DFT results

crystal, space group, functional, result
InCu2, P6/mmm, LDA, unit-cell volume (Z = 1) 42.15 Å³
Al₂Mg₂Se₅, Cc, r2SCAN+rVV10, unit-cell volume 913.3 Å³; number of atoms in the cell 36